According to r²SCAN+rVV10, As₃PaRa₂ (C2/m, monoclinic) has an average Bader charge of Ra of 1.34 e, an average Bader charge of Pa of 1.92 e and an average Bader charge of As of -1.53 e.
At the r²SCAN+rVV10 level, As₃Ge₂Si (C2/m, monoclinic) shows a hole DOS effective mass of 1.8 m_0, an effective density of states in the valence band at room temperature of 6.1e+19 cm^-3 and an E(VB) − E(VB−1) of 0.33 eV.